Simulation summary

Sr2CaBN3 (P4/mmm) by HLE17 → electron effective mass 0.39 m_e
CuIrSnS$_4$ (Imma, no. 74) by optB88-vdW → electron effective mass 0.45 m_e
HgZn$_5$S$_4$Te$_2$ (Cm, no. 8) by DFT (PBEsol) → electron effective mass 0.10 m_e
CdCl$_2$ (cadmium chloride) (R$\bar{3}$m, no. 166) by r²SCAN+rVV10 → electron effective mass 0.38 m_e
Mg$_2$InNbO$_6$ (R3, no. 146) by HSE06 hybrid DFT → electron effective mass 1.13 m_e
CsMo$_2$O$_2$(PO$_4$)(P$_2$O$_7$) (P2/c, no. 13) by r²SCAN+U → electron effective mass 24.00 m_e
SrNb2S6 (P-31m) by DFT-LDA → electron effective mass 0.80 m_e
KGaNpO$_5$ (C2/c, no. 15) by r2SCAN meta-GGA → electron effective mass 3.10 m_e
Cs3Rb2AuBi2 (R-3m) by r²SCAN+rVV10 → electron effective mass 0.19 m_e
In2HfCl6 (P-3m1) by SCAN+rVV10 → electron effective mass 0.76 m_e
CsAuCdTe$_2$ (Cmme, no. 67) by r²SCAN+rVV10 (remark: doubtful) → electron effective mass 0.42 m_e
La$_2$CF$_2$ (P$\bar{3}$m1, no. 164) by r2SCAN meta-GGA → electron effective mass 0.74 m_e
AcUPO$_2$ (Cmcm, no. 63) by r2SCAN meta-GGA → electron effective mass 0.59 m_e
C$_{13}$H$_{22}$SSi$_2$ (P$\bar{1}$, no. 2) by r²SCAN+rVV10 → electron effective mass 3.90 m_e
Li$_2$CaPbBr$_6$ (R3, no. 146) by TASK → electron effective mass 2.01 m_e
KAgPbF$_6$ (P312, no. 149) by DFT (PBEsol) → electron effective mass 0.97 m_e
K2NiF4-type calcium orthogermanate (I4/mmm, no. 139), +0.75% biaxial strain in the (001) plane by r2SCAN meta-GGA → electron effective mass 0.43 m_e
LiPuBr$_3$ (P2$_1$/m, no. 11) by r²SCAN+rVV10 → electron effective mass 16.00 m_e
Ga$_4$TiO$_8$ (C2/m, no. 12), at 4 GPa by r2SCAN meta-GGA → electron effective mass 1.23 m_e
AmTa$_2$O$_7$ (C2/m, no. 12) by r2SCAN meta-GGA → electron effective mass 6.40 m_e
C$_{10}$H$_{16}$Cl$_2$N$_4$ (C2/c, no. 15) by r²SCAN+rVV10 → electron effective mass 6.70 m_e
Li$_2$Ba$_2$ZrS$_5$ (C2/m, no. 12) by r2SCAN meta-GGA → electron effective mass 0.58 m_e
Ag$_2$NaInI$_4$ (P2/m, no. 10) by MVS (remark: doubtful) → electron effective mass 0.35 m_e
RbLiPtF$_6$ (P312, no. 149) by DFT (PBEsol) (remark: doubtful: two programs disagree under PBEsol) → electron effective mass 6.78 m_e